DFT results

formula & symmetry & case & functional & remark & result \\
\hline
U3Fe2Ge7 & Cmmm & - & DFT-r2SCAN & - & product of resistivity and electron mean free path along the least favourable axis 67.1 ×10⁻¹⁶ Ω m²; current spin polarisation P -40 % \\
cubic F6 Na1 Pa1 & Fm$\bar{3}$m & - & DFT-r2SCAN & - & heat of formation -3.8 eV/atom \\
cubic C1 Ga2 O1 Sc6 & Fm$\bar{3}$m & - & DFT-r2SCAN & - & average volume per atom 17 Å³ per atom \\
Bi2CuSbO6 & P21/c & Cu on Bi's site & r²SCAN with HSE06 band edges & further charges may be stable & zero-phonon line for hole capture in charge state -2 1.49 eV; structural relaxation energy after a defect of charge -2 captures a hole 0.49 eV; ⟨ħω⟩ (h⁺ capture, initial q = -2) 23 meV; classical energy barrier for hole capture by multiphonon emission at charge -2 0.51 eV; PL band maximum ħω_max for radiative capture of a VBM hole in charge state -2 1.00 eV; PL band width W(300 K) for hole capture by the -2 state 0.39 eV \\